## NiPdO3 in Imm2
r²SCAN+U results
magnetization M: 0.00 μB per atom

## Ba2RhPt3Ga4 in P-4m2
r2SCAN results
real permittivity ε′ at 633 nm: -7.4
imaginary permittivity ε″ at 633 nm: 15

## LaNiIrSn2 in P4/nmm
r2SCAN results
imaginary dielectric function ε_2 (interband only) at 0.5 eV: 59
imaginary dielectric function ε_2 (interband only) at 0.75 eV: 29
imaginary dielectric function ε_2 (interband only) at 1 eV: 22
imaginary dielectric function ε_2 (interband only) at 1.25 eV: 19
imaginary dielectric function ε_2 (interband only) at 1.5 eV: 20
imaginary dielectric function ε_2 (interband only) at 2 eV: 19

## Zr4FeNiAs2 in Pm
r2SCAN results
Fermi-level DOS projected onto Zr 4d orbitals (per eV per Zr atom): 0.70
Fermi-level DOS projected onto Fe 3d orbitals (per eV per Fe atom): 0.65
Fermi-level DOS projected onto Ni 3d orbitals (per eV per Ni atom): 0.40
Fermi-level DOS projected onto As 4s orbitals (per eV per As atom): 0.009
Fermi-level DOS projected onto As 4p orbitals (per eV per As atom): 0.097

## Mn3B4 in Immm, (011) surface plane, top layer a half layer of Mn, then Mn and B
r2SCAN results
local moment on the manganese atoms nearest the surface: 3.11 μB

## GaRuSbO6 in P42nm
r2SCAN results
calculated energy gap: 0.83 eV

## Li5TaO5 in C2/m, O vacancy, on the 4i (0.16, 0, 0.82) site
r²SCAN with HSE06 band edges results
spectral width of the emission at T = 300 K (h⁺ capture, initial q = +1): 0.74 eV

## a-Na22.22Si22.22O55.56, vanadium-for-Si substitution, site average
HSE06 results
remark: this method missed its lab check; a learned potential made the glass; HSE06 spreads holes too much in silica; often inside a band
E_t − E_V, vertical transition 0 → -1: 5.26 eV
vertical transition level (0 → -1), depth below the conduction band minimum: -0.04 eV